RPBE against the same mixture relaxed again gives RhCu2Ga7 [P4/mnc, #128] (compare: mixture) a RPBE formation energy with respect to the mixture of competing phases of 16 meV atom⁻¹.